r2SCAN+rVV10 predicts that Al4PS2Br5 in Cmc21 has a shear elastic modulus of 12 GPa and a Young's modulus E of 29 GPa. DFT (r2SCAN) predicts that C4FMo2NaTa2 in No. 129 has a shear elastic modulus of 127 GPa and a Young's modulus E of 311 GPa. r2SCAN+rVV10 predicts that orthorhombic GeMgN2 has a shear elastic modulus of 91 GPa and a Young's modulus E of 231 GPa. DFT (r2SCAN) predicts that Cu2AlBSe4 in I-4 has a shear elastic modulus of 40 GPa and a Young's modulus E of 104 GPa. DFT (r2SCAN) gives As4GaGe2Li in No. 121 a shear elastic modulus of 33 GPa and a Young's modulus E of 83 GPa. r2SCAN+rVV10 predicts that MgAl10O16 in R3m has a shear elastic modulus of 113 GPa and a Young's modulus E of 288 GPa. DFT (r2SCAN) predicts that CuSi in Immm has a shear elastic modulus of 57.0 GPa, a Young's modulus E of 148 GPa, a ν of 0.30, a density of 5.51 g/cc, a K of 123 GPa and an elastic anisotropy index Aᵁ of 0.58. r2SCAN+rVV10 gives CsFeSe2 in No. 15 a shear elastic modulus of 12 GPa and a Young's modulus E of 30 GPa. DFT (r2SCAN) gives Ge2MgPt7 in No. 139 a shear elastic modulus of 59.8 GPa, a Young's modulus E of 163 GPa, a ν of 0.36, a density of 15.9 g/cc, a K of 201 GPa and an elastic anisotropy index Aᵁ of 0.51. DFT (r2SCAN) gives Ru4GeAs3 in R3 a shear elastic modulus of 30 GPa and a Young's modulus E of 83 GPa. DFT (r2SCAN) gives HfSc2Zn3 in No. 164 a shear elastic modulus of 51.9 GPa, a Young's modulus E of 132 GPa, a ν of 0.27, a density of 7.08 g/cc, a K of 95.1 GPa and an elastic anisotropy index Aᵁ of 1.8. DFT (r2SCAN) gives MoO5Zr in No. 15 a shear elastic modulus of 28.8 GPa, a Young's modulus E of 68.6 GPa, a ν of 0.19, a density of 3.84 g/cc, a K of 14.8 GPa and an elastic anisotropy index Aᵁ of 8.7.